thorium monotelluride in Pm$\bar{3}$m, #221, face: (1 0 0) / r2SCAN+rVV10, with faces that PET-OMat relaxed and DFT didn't / formation energy ΔE$_f$ of a 5 nm nanocrystal, based on slabs optimized with a machine-learning force field alone -1.126 eV atom⁻¹